Calculated properties

At the r2SCAN+rVV10 level, a neutral Cs vacancy in CsHgGeSe3 (C2/m) (Cs-rich) shows an unrelaxed formation energy E_f of 4.27 eV.
According to DFT-r2SCAN, CuAgIn2Te4 (copper silver indium telluride) (#6) has a N(E) within ~0.4 eV of E_F of 0.077 states/eV per atom and a mixing enthalpy with respect to Pmn21 AgInTe2 and Pmn21 CuInTe2 of 2.160 meV/atom.
According to r2SCAN+rVV10, amorphous C49H24Si17N10 at 1.893 g/cm³ (remark: a learned potential made the glass) has a pressure of -1.2 GPa.
According to DFT-r2SCAN, EuIr2Si2 (I4/mmm) has a mean interband ε″ (800–2500 nm) of 30.
At the HSE06+SOC level, hole-type charge carriers in PtGeSeS2 (#12) shows a thermopower at 900 K for a doping level of 1e+18 cm⁻³ of 627 μV/K, a thermopower at 900 K for a doping level of 1e+19 cm⁻³ of 429 μV/K, a thermopower at 900 K for a doping level of 1e+20 cm⁻³ of 238 μV/K and a thermopower at 900 K for a doping level of 1e+21 cm⁻³ of 91 μV/K.
At the DFT-r2SCAN level, MgAg2Zn10 intermetallic (#69) shows an elastic tensor component C44 of 55.9 GPa, an elastic tensor component C55 of 9.9 GPa and an elastic tensor component C66 of 34.6 GPa.
According to r2SCAN+rVV10, Ba4InO (barium indium oxide) (#63) has an E_form of -1.17 eV/atom.
According to DFT-r2SCAN, NaCaTlSn intermetallic (#216) has a distance to the convex hull of 30 meV/atom, a cohesive energy per atom of 2.55 eV/atom, a density of 5.78 g cm⁻³ and a formation enthalpy with spin-orbit coupling of -0.437 eV/atom.